* rhombohedral Fe4Ni(12-35) surface (R-3m): DFT (r2SCAN) surface energy γ 2.6 J/m^2
* trigonal WBSe3(0001) surface (P-3m1): r2SCAN+rVV10 surface energy γ 0.2 J/m^2
* triclinic Li5NbO5(010) surface (P-1): DFT (r2SCAN) surface energy γ 0.6 J/m^2
* hexagonal SrGaSn(0001) surface (P63/mmc): r2SCAN+rVV10 surface energy γ 0.9 J/m^2
* TiFePt2 (I4/mmm), (001) surface, ending in half a plane of Pt over TiFe: DFT (r2SCAN) surface energy γ 2.4 J/m^2
* orthorhombic In12P10S3(110) surface (Cmc21): r2SCAN+rVV10 surface energy γ 0.7 J/m^2
* Y3PdIn2Al3 (P-62m), (10-10) surface, 12.3 Å film: HISS (remark: doubtful: it includes the strain energy of another functional's geometry) surface energy γ 1.3 J/m^2
* tetragonal Ag2BeSnS4(103) surface (I-42m): r2SCAN+rVV10 surface energy γ 0.7 J/m^2